crystal; method; shortest interatomic distance across the interface [angstrom]; interface dipole (ID) [eV]
rhombohedral Pt2Te3(0001) on an orthorhombic Cs2Se3(110) substrate; r2SCAN+rVV10; 3.17; 0.98
hexagonal PtSn(10-10) on a monoclinic Sc2Si2O7(010) substrate; r2SCAN+rVV10; 2.11; 1.44
Fm-3m TiC(100) on F-43m ScAuSn(100); r2SCAN+rVV10; 2.15; 0.38
cubic Pd(111) on an orthorhombic Al2TiO5(010) substrate; r2SCAN+rVV10; 2.05; -0.0561